compound & space group & functional & result \\
\hline
AgCuSc$_2$Te$_4$ & Ima2 & hybrid DFT (HSE06) & unit cell volume 831.4 Å³; number of atoms in the cell 32 \\
InTlS$_2$ & R$\bar{3}$m & DFT-PBE & unit cell volume (hexagonal axes) 303.1 Å³; number of formula units Z 3 \\